Calculated properties

According to r2SCAN, Br substituting for I in Cd2P3I (space group C2/c) (1 in 6) has a substitution energy of -0.49 eV. At the r²SCAN+SOC level, Tl substituting for In (next to 10 In and 2 Y) in YIn7 (space group Fm-3m) (1 in 28) shows a substitution energy of 0.18 eV.